Calculated properties

Q: What does r2SCAN+rVV10 give for triclinic La2VTe5 in P1, no. 1?
A: The cell volume V is 2152 Å³, the number of formula units Z is 9 and the volume per atom is 29.89 Å³.